Calculated properties

Compound & Symmetry & Theory & Result \\
\hline
Co3Ni5B8 & Cm & DFT (r2SCAN) & unit cell volume (Z = 2) 249.4 Å³ \\
Pb$_2$SnS$_3$ (lead tin sulfide) & No. 71 & DFT (LDA) & unit cell volume 295.7 Å³; number of atoms in the cell 12 \\
CaMgCu$_2$As$_2$ (calcium magnesium copper arsenide) & No. 11 & DFT (r2SCAN) & unit cell volume 214.7 Å³; number of formula units Z 2; volume per atom 17.89 Å³ \\
V2RhIr & Amm2 & DFT (r2SCAN) & unit cell volume 108.1 Å³; number of formula units Z 2 \\
Rb4LiF5 & R-3m & SevenNet-0 (machine-learned potential) & unit cell volume (hexagonal axes) 609.5 Å³; number of formula units Z 3 \\
β-pentalithium aluminate & - & hybrid DFT (HSE06) & unit cell volume (Z = 2) 183.8 Å³ \\
intermetallic Fe$_2$Pt & No. 10 & DFT (r2SCAN) & unit cell volume 80.46 Å³; number of formula units Z 2 \\
CdZnCl$_4$ (cadmium zinc chloride) & No. 12 & MACE-MPA-0+D3(BJ) (machine-learned potential) & unit cell volume 275.8 Å³; number of formula units Z 2 \\